- Sr3Pd2Au2Si4 (Immm, orthorhombic): r²SCAN ρλ along the worst axis 49.3 ×10⁻¹⁶ Ω m²
- Fe2CoAl8 (C2/m): r²SCAN ρλ along the worst axis 53.2 ×10⁻¹⁶ Ω m²
- Ba3Ga2Al3 (P63/mmc): r²SCAN ρλ along the worst axis 31.7 ×10⁻¹⁶ Ω m²
- Rb4Pu3ZrS8 (R-3m, rhombohedral): r²SCAN+rVV10 ρλ along the worst axis 273 ×10⁻¹⁶ Ω m², transport spin polarization Pt 100 %